Computed values

r2SCAN meta-GGA predicts that AlCu2Ba2 [Immm] has a Bader partial charge averaged over Ba sites of 1.09 e, a Bader partial charge averaged over Cu sites of -1.24 e and a Bader partial charge averaged over Al sites of 0.30 e.